{"compound": "Sc6P2O", "space_group": "P2_1/c, No. 14", "method": "r²SCAN", "average net Bader charge per Sc atom [e]": 1.04, "average net Bader charge per P atom [e]": -2.34, "average net Bader charge per O atom [e]": -1.53}
{"compound": "ZnTi2", "space_group": "Cmcm, No. 63", "method": "r²SCAN", "saturation magnetization [T]": 0.15, "degree of spin polarisation at the Fermi energy [%]": 7}